Simulation summary

Within r2SCAN+rVV10, a random alloy of ZnSn$_{x}$Si$_{1-x}$As$_{2}$ (x = 0.625) in I-42d is found to have a mixing enthalpy of 10.9 meV atom⁻¹, an alloy interaction parameter of 0.186 eV per shared site, a density ρ of 5.29 g/cm3 and a V/V$_{Vegard}$ − 1 of 0.0 %.

Within r²SCAN, orthorhombic Ti$_{3}$FeIr$_{2}$Ga$_{2}$Al in Amm2 is found to have a total DOS at the Fermi energy calculated with SOC of 0.31 per eV per atom.

Within r²SCAN, Ag3MnPd3O8 in C2/m is found to have a principal component of the electric field gradient at the manganese site of -2.55 ×10²¹ V/m², a η$_{Q}$(Mn) of 0.89, an abs(C$_{Q}$) for Mn of 20.3 MHz and a highest Mn NQR frequency of 5.48 MHz.

Within r2SCAN+rVV10, WMoTe2Se2 in P-6m2 (at 300 K) is found to have a lattice thermal conductivity (κ$_{l}$) along [100] of 33 W/mK, a b-direction phonon thermal conductivity k$_{ph}$ of 33 W/mK and a lattice thermal conductivity along the c axis of 1.7 W/mK.